Simulation summary

Within r²SCAN+rVV10, MoYSe₃ (space group P1̄, triclinic) is found to have a unit-cell volume (Z = 16) of 1966 Å³.